Computed values

* monoclinic NiRu$_4$Ge$_5$ (C2/m, #12): DFT-PBEsol calculated density 10.24 g/cm³, avg. NN distance r$_{NN}$ 2.568 Å, lattice parameter a 12.61 Å, b 4.246 Å, c 5.191 Å, lattice angle β of the conventional cell 105.4 degrees
* orthorhombic NiO$_2$ (Pnnm, #58): r²SCAN+U calculated density 5.46 g/cm³, energy above the lowest-energy combination of other phases 40 meV/atom
* monoclinic RuTeS (P2$_1$, #4): r²SCAN+rVV10 calculated density 7.77 g/cm³, energy above the lowest-energy combination of other phases 69 meV/atom, E$_{coh}$ per atom 4.60 eV per atom
* orthorhombic Ru$_2$MnSe$_5$ (Pca2$_1$, #29): r²SCAN+rVV10 calculated density 7.51 g/cm³, energy above the lowest-energy combination of other phases 59 meV/atom, E$_{coh}$ per atom 4.38 eV per atom
* tetragonal Ni$_8$Cu$_2$Te$_9$ (P4, #75): DFT-r2SCAN calculated density 6.75 g/cm³, energy above the lowest-energy combination of other phases 167 meV/atom, E$_{coh}$ per atom 3.46 eV per atom, DOS at E$_F$ 0.73 per eV per atom
* monoclinic BiRbO$_2$ (C2/c, #15): DFT-r2SCAN calculated density 6.33 g/cm³, energy above the lowest-energy combination of other phases -27 meV/atom, E$_{coh}$ per atom 3.62 eV per atom
* CsRb2I3 (P-3m1): DFT-HSE06 calculated density 3.493 g/cm³, avg. NN distance r$_{NN}$ 3.764 Å, lattice parameter a 5.352 Å, c 13.12 Å, average distance from the I site to its 6 nearest neighbors 3.786 Å
* amorphous 67.8SiO$_2$–11.1B$_2$O$_3$–21.1GeO$_2$ (mol%): r²SCAN+rVV10 (remark: a learned potential made the glass) mass density (ρ) 2.449 g/cm³, Young modulus 53.202 GPa, avg. CN of cations 3.797, average bond length d$_{avg}$ 1.605 Å, ΔE$_f$ -2.643 eV per atom
* tetragonal Ni$_2$Sr$_3$O$_6$ (I4/mmm, #139): DFT-r2SCAN calculated density 5.51 g/cm³, energy above the lowest-energy combination of other phases 38 meV/atom, E$_{coh}$ per atom 5.05 eV per atom, DOS at E$_F$ 0.22 per eV per atom
* Co3Ni (P63/mmc): DFT-r2SCAN calculated density 9.24 g/cm³, E$_{coh}$ per atom 4.70 eV per atom, DOS at E$_F$ 0.50 per eV per atom
* amorphous 58.9SnO$_2$–30SiO$_2$–11.1Ga$_2$O$_3$ (mol%): r²SCAN+rVV10 (remark: a learned potential made the glass) mass density (ρ) 5.121 g/cm³, Young modulus 102.996 GPa, avg. CN of cations 5.092, average bond length d$_{avg}$ 1.945 Å, ΔE$_f$ -2.075 eV per atom
* monoclinic Sn$_4$GaTlK$_2$ (Cc, #9): DFT-r2SCAN calculated density 5.51 g/cm³, energy above the lowest-energy combination of other phases -3 meV/atom, E$_{coh}$ per atom 2.68 eV per atom